Computed values

With r2SCAN, we obtain for Cs3NbIn2Sn3 (space group Cmcm) a magnetic moment of 0.00 μB/formula unit. Calculations on Cu4CrF7 (space group R3m) with PBE+U yield a magnetic moment of 0.00 μB/formula unit.